Calculated properties

1. Mo3B2 (P4/mbm, #127): r2SCAN average linear thermal expansion coefficient at 300 K 6.0 ×10⁻⁶ K⁻¹, linear thermal expansivity α averaged over the range 300–1000 K 7.1 ×10⁻⁶ K⁻¹, coefficient of thermal expansion at 300 K in the full quasiharmonic approximation 6.2 ×10⁻⁶ K⁻¹, electronic thermal expansion coefficient αel 0.1 ×10⁻⁶ K⁻¹, Gruneisen constant at 300 K 1.89, isochoric temperature derivative of pressure at 300 K 5.6 MPa/K
2. PrNaTe2 (Fd-3m, #227), F_Te: r2SCAN+rVV10 with HSE06 band edges (remark: 4f levels left out) (+/0) thermodynamic transition level above the valence band edge 1.60 eV, (+/0) thermodynamic transition level below the conduction band edge 0.02 eV
3. Nd2TeO6 (P212121): r2SCAN occupation n_5d per Nd atom 1.1, centre of gravity of the occupied Nd 5d states with respect to the top of the valence band -2.29 eV, occupation n_5s per Te atom 0.7, centre of gravity of the occupied Te 5s states with respect to the top of the valence band -8.63 eV, occupation n_5p per Te atom 1.2, centre of gravity of the occupied Te 5p states with respect to the top of the valence band -4.76 eV
4. C3H5NTe2 (P-1, #2): LDA heat of formation 0.0 eV per atom
5. Ba2SnO4 (001) (I4/mmm)/Ga2O3 (100) (C2/m) stack: r2SCAN+rVV10 work of interfacial separation 0.82 J/m^2, d_min (film–substrate) 1.98 Å, interface dipole -2.31 eV
6. Cu (111) (Fm-3m)/ZnF2 (110) (P42/mnm) stack: r2SCAN+rVV10 d_min (film–substrate) 2.01 Å, interface dipole -0.94 eV
7. Ga6P2AsSb3 (P3m1, #156), +1% biaxial strain in the (0001) plane: PBEsol strain energy per atom 2.142 meV atom⁻¹, mean in-plane stress σ∥ (positive = tensile) 1.339 GPa
8. InZn3LiS5 (P1, #1): r2SCAN+rVV10 net magnetic moment μ 0.0 Bohr magnetons per atom
9. CuPdLaSi2 (I-4m2, #119): r2SCAN maximum ρλ over the transport axes 15.3 ×10⁻¹⁶ Ω m²
10. Fe3Ba4O10 (I4/mmm, #139): r2SCAN+U heat of formation -2.3 eV per atom
11. BaFe2P2O8 (P1, #1): r2SCAN+U averaged Ba self-IFC 68 N/m, averaged Fe self-IFC 158 N/m, averaged P self-IFC 983 N/m, averaged O self-IFC 320 N/m
12. La3Ga2Al4 (C2/m): r2SCAN occupation n_5d per La atom 2.1, mean energy of the filled lanthanum 5d states measured from the Fermi level -1.54 eV, occupation n_4f per La atom 0.1, mean energy of the filled lanthanum 4f states measured from the Fermi level -1.36 eV, occupation n_4s per Ga atom 1.0, mean energy of the filled gallium 4s states measured from the Fermi level -6.61 eV
13. HoNaRb2F6 (I4/m, #87), Vac_Rb: HSE06 (remark: further charges may be stable; 4f levels left out) (0/-) thermodynamic transition level above the valence band edge 0.97 eV, (0/-) thermodynamic transition level below the conduction band edge 7.92 eV
14. NiTe2 (Pa-3, #205): r2SCAN (remark: may be too low, without LO-TO splitting) high-frequency edge of the phonon DOS 176 cm⁻¹
15. NbFe2S3 (P21/m, #11): r2SCAN+rVV10 mean Bader charge on iron atoms 0.62 e, mean Bader charge on niobium atoms 1.54 e, mean Bader charge on sulfur atoms -0.93 e
16. InP, P_i, in the growth that favours it most: r2SCAN+rVV10 with HSE06 band edges E_form (EF at midgap) 2.99 eV